Crystal, Symmetry, Method, Result
Ag₃O₄, "Fm3̄m, No. 225", DFT-PBE, unit-cell volume 947.5 Å³; number of atoms in the cell 56; volume per atom 16.92 Å³
In2TeS, R3m, PET-MAD-S 1.6 (machine-learned potential), unit-cell volume (hexagonal axes) 328.4 Å³; number of atoms in the cell 12; volume per atom 27.37 Å³